Within r2SCAN+U, Rb₄AgPu₃O₁₂ (I4/m) is found to have a net magnetization of 0.11 T. Within r²SCAN, TiNiPtGa (I-4m2) is found to have a net magnetization of 0.21 T and a spin polarization at the Fermi level of 16 %. Within r²SCAN, Ag2Cu2F7 (Fd-3m) is found to have a net magnetization of 0.25 T and a spin polarization at the Fermi level of -100 %. Co₅Al₃ (Cmmm) was studied in r²SCAN, where its net magnetization equals 0.76 T and its spin polarization at the Fermi level equals 83 %. Sc₈SnSb₅ (I-4) was studied in r²SCAN, where its net magnetization equals 0.18 T and its spin polarization at the Fermi level equals 91 %. Within r²SCAN, Ba₃Au₂ (R-3) is found to have a net magnetization of 0.010 T and a spin polarization at the Fermi level of 10 %. Within r²SCAN, TlAg₂F₆ (P2₁/c) is found to have a net magnetization of 0.079 T and a spin polarization at the Fermi level of -100 %. Within r²SCAN, Mn₃Pd₁₂Sn (P4/mmm) is found to have a net magnetization of 0.71 T and a spin polarization at the Fermi level of -31 %. Within r²SCAN, Ti₂NbCo₃ (Imma) is found to have a net magnetization of 0.53 T and a spin polarization at the Fermi level of 58 %. Ni₁₂CuGe₃ (P4/mmm) was studied in r²SCAN, where its net magnetization equals 0.22 T and its spin polarization at the Fermi level equals -68 %. Fe₄Pd₅Pt (P4/mmm) was studied in r²SCAN, where its net magnetization equals 1.21 T and its spin polarization at the Fermi level equals -56 %. GdMnCl₆ (C2) was studied in r2SCAN+U+rVV10, where its net magnetization equals 0.17 T. Within r2SCAN+rVV10, plutonium tetrabromide (PuBr₄) (C2/m) is found to have a net magnetization of 0.28 T. BaNi₃Cu₂ (P6/mmm) was studied in r²SCAN, where its net magnetization equals 0.081 T and its spin polarization at the Fermi level equals -69 %. ZrFe₄P₂ (P4₂/mnm) was studied in r²SCAN, where its net magnetization equals 1.22 T and its spin polarization at the Fermi level equals -45 %. Within r²SCAN, Hf₃Ni₈Ga (R3m) is found to have a net magnetization of 0.020 T and a spin polarization at the Fermi level of 8 %. SrMnGe₃ (P6₃/mmc) was studied in r²SCAN, where its net magnetization equals 0.31 T and its spin polarization at the Fermi level equals 7 %. Yb(CO₃)(OH) (P2₁2₁2₁) was studied in r²SCAN, where its net magnetization equals 0.17 T. YbMnF7 (P21) was studied in r2SCAN+U, where its net magnetization equals 0.20 T. Na₂MnTiSe₄ (P2/m) was studied in r²SCAN, where its net magnetization equals 0.34 T and its spin polarization at the Fermi level equals 100 %. Within r²SCAN, Co₂Ni₃ (I4/mmm) is found to have a net magnetization of 1.29 T and a spin polarization at the Fermi level of -63 %. As measured, Ni0.6Co0.4 (alloy, fcc, Fm-3m) has a saturation magnetisation of 1.16 T. Cs3RbMn2Br9 (P-3m1) was studied in r2SCAN+U+rVV10, where its net magnetization equals 0.20 T and its spin polarization at the Fermi level equals 100 %. Within r²SCAN, Co₂AsP (P2₁/m) is found to have a net magnetization of 0.15 T and a spin polarization at the Fermi level of 48 %. Within r2SCAN+U+rVV10, AgMn5I12 (C2/m) is found to have a net magnetization of 0.46 T and a spin polarization at the Fermi level of 99 %.